Simulation summary

| compound | symmetry | functional | V/N [A^3/atom] |
|---|---|---|---|
| Au3Ag7 | C2/m | r2SCAN meta-GGA | 17.3 |